Calculated properties

* Cs3Ag2CaBr9 (space group P-3m1, trigonal): r²SCAN+rVV10 Fermi-level DOS projected onto Ag 4d orbitals (per eV per Ag atom) 0.57, Fermi-level DOS projected onto Ca 3d orbitals (per eV per Ca atom) 0.077, Fermi-level DOS projected onto Br 4p orbitals (per eV per Br atom) 0.31
* VFe6Si (space group P4/mmm, tetragonal): DFT (r2SCAN) Fermi-level DOS projected onto V 3d orbitals (per eV per V atom) 0.35, Fermi-level DOS projected onto Fe 3d orbitals (per eV per Fe atom) 0.75, Fermi-level DOS projected onto Si 3p orbitals (per eV per Si atom) 0.19
* Pd6Ag3Sb (space group P21/m, monoclinic): DFT (r2SCAN) Fermi-level DOS projected onto Pd 4d orbitals (per eV per Pd atom) 0.28, Fermi-level DOS projected onto Ag 4d orbitals (per eV per Ag atom) 0.054, Fermi-level DOS projected onto Sb 5s orbitals (per eV per Sb atom) 0.11, Fermi-level DOS projected onto Sb 5p orbitals (per eV per Sb atom) 0.38
* Ag3Au4Ga4 (space group P-1, triclinic): DFT (r2SCAN) Fermi-level DOS projected onto Ag 4d orbitals (per eV per Ag atom) 0.058, Fermi-level DOS projected onto Au 5d orbitals (per eV per Au atom) 0.094, Fermi-level DOS projected onto Ga 4s orbitals (per eV per Ga atom) 0.13, Fermi-level DOS projected onto Ga 4p orbitals (per eV per Ga atom) 0.34
* YMgRh2 (space group P4/mmm, tetragonal): DFT (r2SCAN) Fermi-level DOS projected onto Y 4d orbitals (per eV per Y atom) 0.23, Fermi-level DOS projected onto Rh 4d orbitals (per eV per Rh atom) 0.37
* MgRh2Si (space group Fm-3m, cubic): DFT (r2SCAN) Fermi-level DOS projected onto Rh 4d orbitals (per eV per Rh atom) 0.31, Fermi-level DOS projected onto Si 3p orbitals (per eV per Si atom) 0.22
* BaAgSi (space group P213, cubic): DFT (r2SCAN) Fermi-level DOS projected onto Ba 5d orbitals (per eV per Ba atom) 0.36, Fermi-level DOS projected onto Ag 4d orbitals (per eV per Ag atom) 0.074, Fermi-level DOS projected onto Si 3p orbitals (per eV per Si atom) 0.54
* Mg2Pt3Ga (space group R-3m, rhombohedral): DFT (r2SCAN) Fermi-level DOS projected onto Pt 5d orbitals (per eV per Pt atom) 0.16, Fermi-level DOS projected onto Ga 4s orbitals (per eV per Ga atom) 0.060, Fermi-level DOS projected onto Ga 4p orbitals (per eV per Ga atom) 0.22
* Ca2LaPt2 (space group P21/m, monoclinic): DFT (r2SCAN) Fermi-level DOS projected onto Ca 3d orbitals (per eV per Ca atom) 0.25, Fermi-level DOS projected onto La 5d orbitals (per eV per La atom) 0.74, Fermi-level DOS projected onto La 4f orbitals (per eV per La atom) 0.054, Fermi-level DOS projected onto Pt 5d orbitals (per eV per Pt atom) 0.093
* B1 TbTe: r²SCAN+rVV10 Fermi-level DOS projected onto Tb 5d orbitals (per eV per Tb atom) 0.88, Fermi-level DOS projected onto Te 5s orbitals (per eV per Te atom) 0.010, Fermi-level DOS projected onto Te 5p orbitals (per eV per Te atom) 0.082
* Rh2PdIn3 (space group P4/mmm, tetragonal): DFT (r2SCAN) Fermi-level DOS projected onto Rh 4d orbitals (per eV per Rh atom) 0.61, Fermi-level DOS projected onto Pd 4d orbitals (per eV per Pd atom) 0.24, Fermi-level DOS projected onto In 5s orbitals (per eV per In atom) 0.035, Fermi-level DOS projected onto In 5p orbitals (per eV per In atom) 0.24
* Sr3Zn2Ga (space group P4/mmm, tetragonal): DFT (r2SCAN) Fermi-level DOS projected onto Sr 4d orbitals (per eV per Sr atom) 0.60, Fermi-level DOS projected onto Zn 3d orbitals (per eV per Zn atom) 0.004, Fermi-level DOS projected onto Ga 4s orbitals (per eV per Ga atom) 0.037, Fermi-level DOS projected onto Ga 4p orbitals (per eV per Ga atom) 0.73
* LaNiRhB2C (space group I-4m2): DFT (r2SCAN) Fermi-level DOS projected onto La 5d orbitals (per eV per La atom) 0.25, Fermi-level DOS projected onto La 4f orbitals (per eV per La atom) 0.037, Fermi-level DOS projected onto Ni 3d orbitals (per eV per Ni atom) 0.19, Fermi-level DOS projected onto Rh 4d orbitals (per eV per Rh atom) 0.20, Fermi-level DOS projected onto B 2p orbitals (per eV per B atom) 0.083, Fermi-level DOS projected onto C 2p orbitals (per eV per C atom) 0.086
* Sc3Co2Al (space group P4/mmm, tetragonal): DFT (r2SCAN) Fermi-level DOS projected onto Sc 3d orbitals (per eV per Sc atom) 0.38, Fermi-level DOS projected onto Co 3d orbitals (per eV per Co atom) 0.15, Fermi-level DOS projected onto Al 3p orbitals (per eV per Al atom) 0.28
* Cr21Fe2C6 (space group Fm-3m): DFT (r2SCAN) Fermi-level DOS projected onto Cr 3d orbitals (per eV per Cr atom) 0.76, Fermi-level DOS projected onto Fe 3d orbitals (per eV per Fe atom) 0.26, Fermi-level DOS projected onto C 2p orbitals (per eV per C atom) 0.058
* HfZr6Zn5 (space group Immm, orthorhombic): DFT (r2SCAN) Fermi-level DOS projected onto Hf 5d orbitals (per eV per Hf atom) 1.02, Fermi-level DOS projected onto Zr 4d orbitals (per eV per Zr atom) 1.00, Fermi-level DOS projected onto Zn 3d orbitals (per eV per Zn atom) 0.014